We ran HSE06 on Na2ScMnSe4 (P2/m) and found that its volume of the unit cell is 179.8 Å³ and its number of formula units Z is 1.
When TaMo3 (Immm) is calculated with r²SCAN, the unit-cell volume (8 atoms) is 129.1 Å³.
When β-tin (I4_1/amd) is calculated with HSE06, the unit-cell volume (4 atoms) is 109.4 Å³.
We ran LDA on InGeSb (R3m) and found that its volume of the unit cell (hexagonal axes) is 229.6 Å³ and its number of atoms in the cell is 9.
When rocksalt cesium iodide is calculated with PET-OMAD-S (machine-learned potential), the unit cell volume is 444.4 Å³ and the number of atoms in the cell is 8.
We ran r²SCAN on cubic aluminum antimonide and found that its unit cell volume is 236.4 Å³, its number of formula units Z is 4 and its volume per atom is 29.56 Å³.
When MgFe2Ir4Al (I4_1/amd) is calculated with r²SCAN, the unit cell volume (Z = 4) is 439.7 Å³ and the volume per atom is 13.74 Å³.
When Sc4TaN5 (I4/m) is calculated with r²SCAN, the volume of the conventional unit cell is 220.8 Å³, the number of formula units Z is 2 and the volume per atom is 11.04 Å³.
We ran r²SCAN on Y6Co2Bi (Immm) and found that its unit cell volume is 946.1 Å³, its number of formula units Z is 4 and its volume per atom is 26.28 Å³.
When ZnCdGe2N4 (Pc) is calculated with PBEsol, the unit cell volume (16 atoms) is 195.1 Å³.
We ran HSE06 on SrLaAuGa (F-43m) and found that its unit cell volume (Z = 4) is 445.8 Å³ and its volume per atom is 27.86 Å³.
When Cs2CaPdCl6 (I4/mmm) is calculated with PBE, the unit cell volume is 646.6 Å³ and the number of atoms in the cell is 20.
When sulvanite-type Cu3NbTe4 is calculated with r²SCAN, the volume of the unit cell is 212.0 Å³ and the number of formula units Z is 1.
We ran PBE on Mg3Co3Al7 (P6_3/mmc) and found that its conventional cell volume is 403.0 Å³, its number of atoms in the cell is 26 and its volume per atom is 15.50 Å³.
We ran PBEsol on Al3BN4 (P-43m) and found that its unit cell volume is 73.94 Å³, its number of atoms in the cell is 8 and its volume per atom is 9.243 Å³.
We ran HSE06 on Ir4Ga3Zn (P4/mmm) and found that its unit cell volume is 109.6 Å³ and its number of formula units Z is 1.
We ran r²SCAN on NiSiGe (P4/mmm) and found that its unit cell volume (12 atoms) is 170.0 Å³.
When LaIr2P (P6_222) is calculated with r²SCAN, the conventional cell volume (12 atoms) is 225.7 Å³.
When CsBa2TcO6 (P21/c) is calculated with r²SCAN, the unit cell volume (40 atoms) is 692.4 Å³.
When MgPbCSe (R3m) is calculated with PBEsol, the volume of the conventional unit cell (hexagonal axes, Z = 3) is 271.7 Å³.
We ran r²SCAN on SmMo6Se8 (R-3) and found that its unit cell volume (hexagonal axes) is 936.9 Å³, its number of atoms in the cell is 45 and its volume per atom is 20.82 Å³.
When thallium tin triiodide (R-3) is calculated with rVV10, the conventional cell volume (hexagonal axes, 30 atoms) is 1360 Å³.
When Co2RuO6 (R-3) is calculated with r2SCAN+rVV10, the cell volume (hexagonal axes, 27 atoms) is 275.9 Å³.
We ran SevenNet-0 (machine-learned potential) on ULa2O6 (P-3m1) and found that its volume of the unit cell is 132.8 Å³, its number of atoms in the cell is 9 and its volume per atom is 14.75 Å³.